DFT results

thallium praseodymium promethium sulfide (Tl2PrPmS4) (P2/m, monoclinic) / r2SCAN+rVV10 (remark: 4f levels left out) / hull distance: 1 meV atom⁻¹ / density ρ: 6.17 g cm⁻³ / E_form (SOC): -1.644 eV atom⁻¹
silver gold fluoride (Ag5AuF6) (C2/m, monoclinic) / r²SCAN / hull distance: 44 meV atom⁻¹ / atomization energy per atom: 2.99 eV atom⁻¹ / density ρ: 7.87 g cm⁻³ / E_form (SOC): -1.067 eV atom⁻¹
Tl4UO2(PO4)2 (P42/nmc) / r²SCAN / hull distance: 0.0 meV atom⁻¹ / atomization energy per atom: 5.06 eV atom⁻¹ / density ρ: 7.11 g cm⁻³ / E_form (SOC): -2.143 eV atom⁻¹
CaSr2AsCl3 (P4/mmm, tetragonal) / r2SCAN+rVV10 / hull distance: 36 meV atom⁻¹ / atomization energy per atom: 4.23 eV atom⁻¹ / density ρ: 3.12 g cm⁻³
SrSb2S4 (P2_1/c, monoclinic) / r2SCAN+rVV10 / hull distance: 0.0 meV atom⁻¹ / atomization energy per atom: 3.80 eV atom⁻¹ / density ρ: 4.33 g cm⁻³ / E_form (SOC): -0.959 eV atom⁻¹
CH8N10 (P-1, triclinic) / r2SCAN+rVV10 / hull distance: 244 meV atom⁻¹ / atomization energy per atom: 3.90 eV atom⁻¹ / density ρ: 1.56 g cm⁻³
rubidium silver bismuth chloride (RbAg2BiCl6) (R3, rhombohedral) / r2SCAN+rVV10 / hull distance: 37 meV atom⁻¹ / atomization energy per atom: 2.98 eV atom⁻¹ / density ρ: 4.31 g cm⁻³ / E_form (SOC): -1.174 eV atom⁻¹
AgK2P4O12 (Cc, monoclinic) / r²SCAN / hull distance: 0.0 meV atom⁻¹ / atomization energy per atom: 4.91 eV atom⁻¹ / density ρ: 3.04 g cm⁻³
AlPbIO6 (P312, trigonal) / r²SCAN / hull distance: 0.0 meV atom⁻¹ / atomization energy per atom: 4.17 eV atom⁻¹ / density ρ: 6.27 g cm⁻³ / E_form (SOC): -1.372 eV atom⁻¹
chromium vanadium oxide (CrV2O6) (Pc, monoclinic) / r2SCAN+U / hull distance: 30 meV atom⁻¹ / density ρ: 4.64 g cm⁻³
barium arsenide (BaAs2) (P2_1/c, monoclinic) / r2SCAN+rVV10 / hull distance: 1 meV atom⁻¹ / atomization energy per atom: 3.77 eV atom⁻¹ / density ρ: 5.32 g cm⁻³
NpLaO2Cl2 (P4mm, tetragonal) / r²SCAN / hull distance: 33 meV atom⁻¹ / atomization energy per atom: 6.07 eV atom⁻¹ / density ρ: 6.96 g cm⁻³ / E_form (SOC): -3.264 eV atom⁻¹
barium copper chloride (BaCuCl3) (P2_1/c, monoclinic) / r2SCAN+rVV10 / hull distance: 28 meV atom⁻¹ / atomization energy per atom: 4.10 eV atom⁻¹ / density ρ: 4.00 g cm⁻³
Bi2212 (Ccc2, orthorhombic) / r2SCAN+U+rVV10 / hull distance: 20 meV atom⁻¹ / density ρ: 6.53 g cm⁻³ / E_form (SOC): -1.928 eV atom⁻¹; vs experiment: Sr2CaBi2Cu2O8 (2212, I4/mmm): density 6.4 g/cm³
CuSO4·3H2O (Cc) / r2SCAN+U / hull distance: 0.0 meV atom⁻¹ / density ρ: 2.69 g cm⁻³; vs experiment: density 2.68 g/cm³ (bonattite, calculated from unit cell, X-ray)
Ca2P2Se6 (P2_1/c, monoclinic) / r²SCAN / hull distance: 0.0 meV atom⁻¹ / atomization energy per atom: 3.67 eV atom⁻¹ / density ρ: 4.04 g cm⁻³